PBEsol+U run on Ag3FeF8 in P1 finished: frequency of the most intense IR-active phonon = 394 cm⁻¹, integrated intensity of the strongest infrared absorption band = 365 km/mol, summed IR intensity ΣI_IR = 2773 km/mol, ωLO,max = 543 cm⁻¹
r²SCAN+U and HSE06 run on Zn3FeInO6 in R3m finished: frequency of the most intense IR-active phonon = 349 cm⁻¹, integrated intensity of the strongest infrared absorption band = 1602 km/mol, summed IR intensity ΣI_IR = 6683 km/mol, ωLO,max = 659 cm⁻¹
r²SCAN+U run on ScInMo2O8 in P-3m1 finished: frequency of the most intense IR-active phonon = 784 cm⁻¹, integrated intensity of the strongest infrared absorption band = 7552 km/mol, summed IR intensity ΣI_IR = 12605 km/mol, ωLO,max = 969 cm⁻¹
r2SCAN run on Ba3Sr9Al4O16F4 in P422 finished: frequency of the most intense IR-active phonon = 692 cm⁻¹, integrated intensity of the strongest infrared absorption band = 4274 km/mol, summed IR intensity ΣI_IR = 19586 km/mol, ωLO,max = 808 cm⁻¹
r²SCAN and PBEsol+U run on Cu4MnSi2S7 in C2 finished: frequency of the most intense IR-active phonon = 525 cm⁻¹, integrated intensity of the strongest infrared absorption band = 1053 km/mol, summed IR intensity ΣI_IR = 4225 km/mol, ωLO,max = 551 cm⁻¹
r²SCAN+rVV10 and r²SCAN run on GeNF in Cmc21 finished: frequency of the most intense IR-active phonon = 785 cm⁻¹, integrated intensity of the strongest infrared absorption band = 709 km/mol, summed IR intensity ΣI_IR = 1825 km/mol, ωLO,max = 944 cm⁻¹
r²SCAN+U and HSE06 run on ZnMnIn2O6 in R3 finished: frequency of the most intense IR-active phonon = 474 cm⁻¹, integrated intensity of the strongest infrared absorption band = 4046 km/mol, summed IR intensity ΣI_IR = 8042 km/mol, ωLO,max = 670 cm⁻¹
r²SCAN+rVV10 and r²SCAN run on beta-thorium tetrachloride finished: frequency of the most intense IR-active phonon = 224 cm⁻¹, integrated intensity of the strongest infrared absorption band = 580 km/mol, summed IR intensity ΣI_IR = 1165 km/mol, ωLO,max = 298 cm⁻¹
r2SCAN run on Ca2ZrTiSi2O10 in P-1 finished: frequency of the most intense IR-active phonon = 475 cm⁻¹, integrated intensity of the strongest infrared absorption band = 2452 km/mol, summed IR intensity ΣI_IR = 18996 km/mol, ωLO,max = 1029 cm⁻¹
r2SCAN run on BaSrSi4O4N4 in P1 finished: frequency of the most intense IR-active phonon = 842 cm⁻¹, integrated intensity of the strongest infrared absorption band = 2662 km/mol, summed IR intensity ΣI_IR = 12845 km/mol, ωLO,max = 1090 cm⁻¹
r2SCAN run on cadmium hexacyanoruthenate(II) (Cd2Ru(CN)6) in P-31m finished: frequency of the most intense IR-active phonon = 2052 cm⁻¹, integrated intensity of the strongest infrared absorption band = 5077 km/mol, summed IR intensity ΣI_IR = 10779 km/mol, ωLO,max = 2114 cm⁻¹
r²SCAN+rVV10 and HSE06 run on La3AlVSe7 in P63 finished: frequency of the most intense IR-active phonon = 169 cm⁻¹, integrated intensity of the strongest infrared absorption band = 589 km/mol, summed IR intensity ΣI_IR = 3394 km/mol, ωLO,max = 396 cm⁻¹
r²SCAN+rVV10 and r²SCAN run on C6H12CaO14P2 in P-1 finished: frequency of the most intense IR-active phonon = 2911 cm⁻¹, integrated intensity of the strongest infrared absorption band = 7212 km/mol, summed IR intensity ΣI_IR = 30244 km/mol, ωLO,max = 3624 cm⁻¹
r2SCAN run on KNaThF6 in P-3 finished: frequency of the most intense IR-active phonon = 199 cm⁻¹, integrated intensity of the strongest infrared absorption band = 635 km/mol, summed IR intensity ΣI_IR = 2134 km/mol, ωLO,max = 482 cm⁻¹
r²SCAN+rVV10 and r²SCAN run on Ga2Se5 in I4/m finished: frequency of the most intense IR-active phonon = 118 cm⁻¹, integrated intensity of the strongest infrared absorption band = 988 km/mol, summed IR intensity ΣI_IR = 2447 km/mol, ωLO,max = 271 cm⁻¹
r2SCAN run on BaYInO4 in P21/c finished: frequency of the most intense IR-active phonon = 294 cm⁻¹, integrated intensity of the strongest infrared absorption band = 922 km/mol, summed IR intensity ΣI_IR = 5326 km/mol, ωLO,max = 647 cm⁻¹